First-principles data

CGe₅Si₄ [Imm2] by SCAN -> density of states within about 0.2 eV of the Fermi level 0.066 states/eV per atom
BMn₃ [Pnma], double counting: fixed, bands: r2scan, kelvin: 600 by r2SCAN+DMFT at 600 K with a fixed double counting, paramagnetic -> paramagnet's gap by DMFT 0.0 eV, lasting local moment by DMFT 1.82 μB, largest instantaneous local moment along one axis by DMFT 2.62 μB